Computed values

magnesium aluminate (P3m1); r2SCAN meta-GGA; rms displacement along one axis at 0 K (Mg): 0.046 Å; rms displacement along one axis at 0 K (Al): 0.042 Å; rms displacement along one axis at 0 K (O): 0.049 Å
RbGaS2 (C2/c); r2SCAN+rVV10; rms displacement along one axis at 0 K (Rb): 0.054 Å; rms displacement along one axis at 0 K (Ga): 0.044 Å; rms displacement along one axis at 0 K (S): 0.056 Å
MgPdPt2O6 (Cmmm); r2SCAN meta-GGA; rms displacement along one axis at 0 K (Mg): 0.057 Å; rms displacement along one axis at 0 K (Pd): 0.030 Å; rms displacement along one axis at 0 K (Pt): 0.024 Å; rms displacement along one axis at 0 K (O): 0.049 Å
La4Ga2O9 (P21/c); r2SCAN meta-GGA; rms displacement along one axis at 0 K (La): 0.033 Å; rms displacement along one axis at 0 K (Ga): 0.037 Å; rms displacement along one axis at 0 K (O): 0.061 Å
rubidium ozonide (P2_1/c); r2SCAN meta-GGA; rms displacement along one axis at 0 K (Rb): 0.055 Å; rms displacement along one axis at 0 K (O): 0.084 Å
Ru2SbAs3 (Pm); r2SCAN meta-GGA; rms displacement along one axis at 0 K (Ru): 0.031 Å; rms displacement along one axis at 0 K (Sb): 0.031 Å; rms displacement along one axis at 0 K (As): 0.036 Å
Na6CdCl8 (Fm-3m); r2SCAN meta-GGA; rms displacement along one axis at 0 K (Na): 0.074 Å; rms displacement along one axis at 0 K (Cd): 0.046 Å; rms displacement along one axis at 0 K (Cl): 0.062 Å
RbBa4Sb3O (I4/mcm); r2SCAN+rVV10; rms displacement along one axis at 0 K (Rb): 0.055 Å; rms displacement along one axis at 0 K (Ba): 0.042 Å; rms displacement along one axis at 0 K (Sb): 0.043 Å; rms displacement along one axis at 0 K (O): 0.067 Å